{"compound": "bismuth metaphosphate", "space_group": "C222_1, orthorhombic", "system": "electron carriers", "method": "HSE06+SOC", "highest power factor over relaxation time (300 K) [×10¹⁰ W/(m K² s)]": 11, "highest power factor over relaxation time (600 K) [×10¹⁰ W/(m K² s)]": 21, "highest power factor over relaxation time (900 K) [×10¹⁰ W/(m K² s)]": 25}
{"compound": "Fe9Co2Pd", "space_group": "P4/mmm, tetragonal", "method": "DFT (PBEsol)", "shear modulus (Hill average) [GPa]": 88.76, "Young's modulus (Hill average) [GPa]": 232.5, "elastic constant C11 [GPa]": 330.9, "elastic constant C12 [GPa]": 90.70, "elastic constant C13 [GPa]": 179.4, "elastic constant C33 [GPa]": 279.7}
{"compound": "ordered GeTe0.25Se0.75(21-31)", "space_group": "R3m, rhombohedral", "method": "r2SCAN+rVV10", "remark": "perhaps lowered by a distortion", "surface energy [J/m2]": 0.40}
{"compound": "Ir2Co3PtAl2", "space_group": "Pmmm, orthorhombic", "system": "(001) in-plane biaxial strain of +1%, no out-of-plane cell relaxation", "method": "DFT (r2SCAN)", "mean distance to the nearest neighbour [Å]": 2.625, "shortest distance from Ir to its first shell of neighbours [Å]": 2.606, "longest distance from Ir to its first shell of neighbours [Å]": 2.751}
{"compound": "LaTiSbO6", "space_group": "P312, trigonal", "method": "DFT (r2SCAN)", "strongest infrared line [cm-1]": 405, "strongest infrared line's intensity [km/mol]": 2519, "total infrared intensity [km/mol]": 9764, "highest polar longitudinal frequency [cm-1]": 714}
{"compound": "Zr3Ru(010)", "space_group": "Cmcm, orthorhombic", "method": "DFT (r2SCAN)", "surface energy [J/m2]": 1.53}
{"compound": "La4CuO7", "space_group": "C2/m, monoclinic", "system": "substitutional barium on the lanthanum site (8-fold site), 1 of 12 replaced", "method": "DFT (PBEsol)", "density of states within about 0.4 eV of the Fermi level [states/eV per atom]": 0.103}
{"compound": "Ba2AlMoO6", "space_group": "I4/mmm, tetragonal", "method": "r2SCAN+U shifted to the HSE06 gap", "calculated onset above band gap [eV]": 1.73, "onset of direct absorption at 10 per μm [eV]": 3.20, "direct absorption at 589 nm [per μm]": 0.17, "efficiency of an ideal solar cell 0.5 μm thick by direct absorption [%]": 3.5}
{"compound": "MgZnPI", "space_group": "Pmm2", "method": "MACE-MPA-0 (machine-learned potential)", "volume [Å³/atom]": 28.7}
{"compound": "W2IrRu", "space_group": "I4/mmm, tetragonal", "system": "with the lattice vectors of W2IrCo", "method": "MACE-MPA-0 (machine-learned potential)", "lowest optical phonon at the zone centre (negative if imaginary) [cm⁻¹]": 127.1}
{"compound": "CaVF7", "space_group": "P2_1/m, monoclinic", "method": "r2SCAN shifted to the HSE06 gap", "refractive index at long wavelengths": 1.71, "electronic permittivity": 2.93, "refractive index at 589 nm": 1.75, "birefringence at long wavelengths": 0.056, "birefringence at 589 nm": 0.062, "Abbe number": 28}
{"compound": "Gd3Cu4Sn4", "space_group": "Immm, orthorhombic", "method": "DFT (r2SCAN)", "plasma frequency [eV]": 2.98, "rms Fermi velocity [×10⁵ m/s]": 5.90, "resistivity times mean free path [×10⁻¹⁶ Ω m²]": 34.5, "lowest plasma frequency [eV]": 2.43, "highest plasma frequency [eV]": 3.54, "resistivity times mean free path along best axis [×10⁻¹⁶ Ω m²]": 25.5}
{"compound": "CoAuSe2", "space_group": "R-3m, rhombohedral", "method": "HSE06+SOC", "undoped Seebeck coefficient with scattering by density of states (300 K) [μV/K]": 517, "undoped Seebeck coefficient with scattering by density of states (600 K) [μV/K]": 270, "undoped Seebeck coefficient with scattering by density of states (900 K) [μV/K]": 187}
{"compound": "La2Ni4ZnSb3", "space_group": "P-4m2", "method": "DFT (r2SCAN)", "field gradient Vzz (La) [×10²¹ V/m²]": -2.71, "field gradient's asymmetry (La)": 0.91, "quadrupole coupling size (La) [MHz]": 13.5, "highest NQR line (La) [MHz]": 2.63, "field gradient Vzz (Zn) [×10²¹ V/m²]": -0.71, "field gradient's asymmetry (Zn)": 0.00}
{"compound": "NbCu", "space_group": "Cmcm", "method": "DFT (r2SCAN)", "reflectance (450 nm) [%]": 55, "reflectance (550 nm) [%]": 58, "reflectance (633 nm) [%]": 62, "reflectance (650 nm) [%]": 63}
{"compound": "V6Mo5Pt", "space_group": "Immm, orthorhombic", "method": "DFT (r2SCAN)", "electrons per atom (filled shells, V 3d)": 3.8, "band centre from the Fermi level (filled shells, V 3d) [eV]": -1.93, "electrons per atom (filled shells, Mo 4d)": 5.4, "band centre from the Fermi level (filled shells, Mo 4d) [eV]": -2.35, "electrons per atom (filled shells, Pt 5d)": 8.8, "band centre from the Fermi level (filled shells, Pt 5d) [eV]": -4.68}